First-principles data

Task: estimate the HSE06 result for HgCd2O2(OH)Cl (C2/m).
Answer: calculated electronic band gap 2.36 eV